Within DFT (r2SCAN), triclinic AgHgSe2O8 (space group P-1) is found to have a unit cell volume of 169.3 Å³ and a number of atoms in the cell of 12.

Within PET-OMat-S (machine-learned potential), Sr2CoCuP2 (space group P-6m2) is found to have a unit cell volume of 123.0 Å³, a number of formula units Z of 1 and a volume per atom of 20.50 Å³.

Within DFT (PBEsol), rhombohedral CaHOF (space group R3m) is found to have a cell volume (hexagonal axes, Z = 3) of 160.2 Å³.

Within rev-vdW-DF2, orthorhombic HgSnSTe (space group Pmn2_1) is found to have a cell volume of 245.8 Å³ and a number of formula units Z of 2.

rhombohedral Fe12Na12Te7SeO48 (space group R-3) was studied in r2SCAN+rVV10, where its cell volume (hexagonal axes, 240 atoms) equals 2887 Å³.

Within DFT (r2SCAN), tetragonal WTaN (space group P4/nmm) is found to have a unit cell volume (6 atoms) of 74.52 Å³.

Within DFT (r2SCAN), C15 V2Zr is found to have a volume of the conventional unit cell (Z = 8) of 394.9 Å³.

rhombohedral Tm4BS3 (space group R-3m) was studied in DFT (PBEsol), where its cell volume (hexagonal axes, Z = 3) equals 454.8 Å³ and its volume per atom equals 18.95 Å³.